Calculated properties

Compound; Symmetry; Functional; Remark; Result
SnCrF5; Immm; r²SCAN+U; -; net moment 0.00 μB/formula unit
AlCuPN3; Cc; r²SCANh; -; total magnetic moment 0.00 μB per formula unit
RbBeP; Cmcm; r²SCAN+rVV10; -; magnetic moment per formula unit 0.00 μB
WTl4O5; F-43m; r²SCAN; -; total magnetization per formula unit 0.00 Bohr magnetons
VCrSr2O6; P4/mmm; PBEsol+U; not the ground state; total magnetic moment 3.0 μB/formula unit
LuFe4Ga8; I4/mmm; r²SCAN; the magnetic order is undecided; M_tot 8.55 μB per formula unit
Ta2O5; Cm; r²SCAN; -; M_tot 0.00 μB per formula unit
UBi2Tl2Se6; C2/m; r²SCAN+rVV10; -; magnetic moment per formula unit 0.00 μB
CoRuSi2; P21; r²SCAN; other calculations of this phase find no net moment; total magnetic moment 1.00 μB/formula unit
GeAs; Cmc21; r²SCAN; -; magnetic moment 0.00 μB per formula unit
SnCoMn; I4mm; AM05; another spin order may be lower; M_tot 4.54 μB per formula unit
RhCrTi2; P4/mmm; r²SCAN; the magnetic order is undecided; total magnetic moment 0.8 μB per formula unit